First-principles data

r²SCAN predicts that Zr4CuSe4S4 in F-43m has a hull distance of 12 meV/atom, a cohesive energy of the solid of 5.29 eV per atom, a DOS at the Fermi level of 0.27 per eV per atom, a γ_band of 8.2 mJ/(mol K²) and a ρ_calc of 4.92 g cm⁻³.